HfMoO₅ (space group Pm)
functional: PET-OMat-S+D3(BJ) (machine-learned potential)
cell volume: 95.11 Å³
number of atoms in the cell: 7
volume per atom: 13.59 Å³

Bi3Sb3S4Te5 (space group P1)
functional: r²SCAN+D3(BJ)
cell volume (Z = 1): 450.3 Å³

YMnSi₂ (space group Pnma)
functional: DFT (r2SCAN)
cell volume: 278.2 Å³
number of atoms in the cell: 16

Rh₂IrAu (space group P4/mmm)
functional: DFT (r2SCAN)
cell volume: 59.08 Å³
number of formula units Z: 1